Calculated properties

Compound  Space group  Theory  Bulk elastic modulus [GPa]
CdZn3Sb8O16  P222  r2SCAN  34